Simulation summary

Within PET-OMat-S (machine-learned potential), hexagonal Hf2ReCo3 (P63/mmc) is found to have a volume of the conventional unit cell (Z = 2) of 172.7 Å³ and a volume per atom of 14.39 Å³.
cubic Sc3MgC (Pm-3m) was studied in r2SCAN, where its volume of the conventional unit cell (5 atoms) equals 97.80 Å³.
tetragonal MgLa2Y (P4mm) was studied in rMS-RPBEl, where its volume of the conventional unit cell equals 132.0 Å³ and its number of atoms in the cell equals 4.
Within revTPSS, hexagonal MgZr2C (P63/mmc) is found to have a volume of the conventional unit cell (8 atoms) of 150.8 Å³.
Within PBEsol, orthorhombic Cu3PSb (Pmm2) is found to have a volume of the conventional unit cell of 82.81 Å³ and a number of atoms in the cell of 5.
Rb2Na4O3 (R-3m) was studied in r2SCAN+rVV10, where its volume of the conventional unit cell (hexagonal axes) equals 497.9 Å³ and its number of formula units Z equals 3.
Within CHGNet 0.3.0 (machine-learned potential), cubic Ti (Fm-3m) is found to have a volume of the conventional unit cell (4 atoms) of 69.74 Å³.
Within r2SCAN+rVV10, In2O3 (Pbcn) is found to have a volume of the conventional unit cell of 244.8 Å³ and a number of atoms in the cell of 20.
Sc2ZnN (Cmcm) was studied in r2SCAN, where its volume of the conventional unit cell (Z = 4) equals 241.4 Å³.
Within MS2, cubic Y2PtPd (Fm-3m) is found to have a volume of the conventional unit cell (Z = 4) of 335.7 Å³.
rhombohedral Ca2NH (R-3m) was studied in PET-OMat-S (machine-learned potential), where its volume of the conventional unit cell (hexagonal axes) equals 194.4 Å³, its number of formula units Z equals 3 and its volume per atom equals 16.20 Å³.
K2PdH4 (I4/mmm) was studied in r2SCAN+rVV10, where its volume of the conventional unit cell (Z = 2) equals 251.9 Å³ and its volume per atom equals 17.99 Å³.
orthorhombic VSn3O8 (Immm) was studied in r2SCAN, where its volume of the conventional unit cell (24 atoms) equals 276.5 Å³.
Within PBE, LaScO3 (P3m1) is found to have a volume of the conventional unit cell (5 atoms) of 70.89 Å³.
KAuCl3 (I4/mmm) was studied in HSEsol, where its volume of the conventional unit cell equals 567.0 Å³ and its number of atoms in the cell equals 20.
Within r2SCAN+D4, monoclinic (NH4P)(PNH2F2) (Pc) is found to have a volume of the conventional unit cell of 263.3 Å³, a number of atoms in the cell of 24 and a volume per atom of 10.97 Å³.
orthorhombic Zn6Te5Se (I222) was studied in MACE-MPA-0 (machine-learned potential), where its volume of the conventional unit cell (Z = 2) equals 616.8 Å³.
tetragonal Cu3BiS4 (I-42m) was studied in MACE-MPA-0 (machine-learned potential), where its volume of the conventional unit cell (Z = 2) equals 329.4 Å³ and its volume per atom equals 20.59 Å³.
Within LAK, rhombohedral MgGeN2 (R3m) is found to have a volume of the conventional unit cell (hexagonal axes) of 146.5 Å³ and a number of atoms in the cell of 12.
Within r2SCAN, rhombohedral BiSb2Te (R-3m) is found to have a volume of the conventional unit cell (hexagonal axes, 12 atoms) of 379.1 Å³.
rhombohedral LaB3O6 (R3) was studied in PBE, where its volume of the conventional unit cell (hexagonal axes) equals 268.2 Å³, its number of atoms in the cell equals 30 and its volume per atom equals 8.940 Å³.
rhombohedral IrWO6 (R-3) was studied in r2SCAN, where its volume of the conventional unit cell (hexagonal axes, 24 atoms) equals 314.2 Å³.
Within PBEsol, rock-salt YSb is found to have a volume of the conventional unit cell of 229.2 Å³ and a number of atoms in the cell of 8.
Within HSE06, half-Heusler MnPtSn (F-43m) is found to have a volume of the conventional unit cell of 243.9 Å³ and a number of atoms in the cell of 12.